| Compound | Symmetry | Method | Result |
|---|---|---|---|
| Mn2As | P4/nmm | PET-OMat-S (machine-learned potential) | volume of the conventional unit cell (Z = 2) 83.18 Å³ |
| TaNb2CN2 | Immm | PET-OMat-S (machine-learned potential) | volume of the conventional unit cell 134.6 Å³; number of atoms in the cell 12 |
| Al2AsBi | P3m1, #156 | PBE+D3 | volume of the conventional unit cell (Z = 2) 220.5 Å³; volume per atom 27.56 Å³ |
| Cu3LaO4 | Pm-3n, #223 | r2SCAN+D3(BJ)-ATM | volume of the conventional unit cell 187.8 Å³; number of formula units Z 2 |
| GaZnNi8La2 | P-6m2, #187 | MACE-MPA-0 (machine-learned potential) | volume of the conventional unit cell (Z = 1) 179.9 Å³ |
| Ag12In3Bi | Im-3m | GGA-PBEsol | volume of the conventional unit cell (Z = 2) 583.2 Å³ |
| K4As2O7 | Cm, #8 | GGA-PBE | volume of the conventional unit cell (26 atoms) 554.8 Å³ |
| Pd5C3Bi | P-3m1, #164 | r2SCAN meta-GGA | volume of the conventional unit cell 274.9 Å³; number of atoms in the cell 18; volume per atom 15.27 Å³ |
| ZnCd2MgO4 | Imma, #74 | r2SCAN+rVV10 | volume of the conventional unit cell (32 atoms) 356.7 Å³ |
| Al2RbCsS4 | C2, #5 | r2SCAN meta-GGA | volume of the conventional unit cell 481.1 Å³; number of formula units Z 2 |
| RbPdPaS3 | Cmcm | r2SCAN+rVV10 | volume of the conventional unit cell 581.8 Å³; number of atoms in the cell 24 |
| GaSrGe | P6_3/mmc, #194 | r2SCAN meta-GGA | volume of the conventional unit cell 298.7 Å³; number of atoms in the cell 12 |
| AlInPAs | P3m1, #156 | PBE+D3(BJ) | volume of the conventional unit cell (4 atoms) 96.15 Å³; volume per atom 24.04 Å³ |
| Ti2PtAl3 | P63/mmc | MACE-MPA-0 (machine-learned potential) | volume of the conventional unit cell 190.8 Å³; number of atoms in the cell 12 |
| calcite-type SrCO3 | R-3c | r2SCAN meta-GGA | volume of the conventional unit cell (hexagonal axes, 30 atoms) 432.3 Å³ |
| BaS3 | Aea2 | r2SCAN+SOC | volume of the conventional unit cell 457.8 Å³; number of formula units Z 4 |